Calculated properties

Calculations on ordered W₀.₅Mo₀.₅O₂ (space group No. 2) with HSE06 hybrid DFT yield a phonon MFP at 50% of cumulative κ_L at 300 K from the HSE06 Boltzmann transport equation of 97.1 nm and a HSE06-BTE ratio of four-phonon to total scattering for heat-conducting modes at T = 300 K of 2.1 %.